Task: estimate the Boltzmann equation in r²SCAN+rVV10, with Ga's mass set to 209 result for Sc2GaP (Cmcm) (temperature: 300, grain: 20, mass of: Ga, mass: 209.0) (remark: without scattering by electrons; metallic, and in good metals electrons carry most of the heat; the lattice part leaves out scattering by electrons, so may be too high).
Answer: orientation-averaged phonon thermal conductivity at 300 K from the Boltzmann transport equation using r²SCAN and a modified mass for one element 10.06 W/m·K, largest eigenvalue of κ_lat (r2SCAN, phonon BTE, T = 300 K, one element's mass altered) 13.89 W/m·K, smallest principal component of the lattice thermal conductivity tensor at 300 K from the Boltzmann transport equation with r²SCAN and a modified mass for one element 3.96 W/m·K, lattice thermal conductivity anisotropy κ_max/κ_min at 300 K with one element's mass changed (BTE, r2SCAN) 3.51, κ_lat (avg., isotopically pure, 300 K, r2SCAN-BTE, mass of one element modified) 10.24 W/m·K and lattice thermal conductivity along the a axis at 300 K from the Boltzmann transport equation in r2SCAN with the atomic mass of one element changed 12.34 W/m·K

Task: estimate the Boltzmann equation in r²SCAN, with Zn's mass set to 9 result for BeZnSnGeP4 (I-4) (temperature: 300, mass of: Zn, mass: 9.0).
Answer: orientation-averaged phonon thermal conductivity at 300 K from the Boltzmann transport equation using r²SCAN and a modified mass for one element 36.83 W/m·K, largest eigenvalue of κ_lat (r2SCAN, phonon BTE, T = 300 K, one element's mass altered) 38.17 W/m·K, smallest principal component of the lattice thermal conductivity tensor at 300 K from the Boltzmann transport equation with r²SCAN and a modified mass for one element 34.15 W/m·K, lattice thermal conductivity anisotropy κ_max/κ_min at 300 K with one element's mass changed (BTE, r2SCAN) 1.12, κ_lat (avg., isotopically pure, 300 K, r2SCAN-BTE, mass of one element modified) 43.23 W/m·K and mean relative phonon linewidth at 300 K (BTE, r2SCAN, one element's mass changed) 0.30 %

Q: What does Boltzmann equation in r²SCAN, with Sn's mass set to 207.2 give for BeZnSn2As4 (I-4) (temperature: 300, mass of: Sn, mass: 207.2)?
A: The orientation-averaged phonon thermal conductivity at 300 K from the Boltzmann transport equation using r²SCAN and a modified mass for one element is 14.26 W/m·K, the largest eigenvalue of κ_lat (r2SCAN, phonon BTE, T = 300 K, one element's mass altered) is 14.98 W/m·K, the smallest principal component of the lattice thermal conductivity tensor at 300 K from the Boltzmann transport equation with r²SCAN and a modified mass for one element is 12.81 W/m·K, the lattice thermal conductivity anisotropy κ_max/κ_min at 300 K with one element's mass changed (BTE, r2SCAN) is 1.17, the κ_lat (avg., isotopically pure, 300 K, r2SCAN-BTE, mass of one element modified) is 15.52 W/m·K and the mean relative phonon linewidth at 300 K (BTE, r2SCAN, one element's mass changed) is 0.43 %.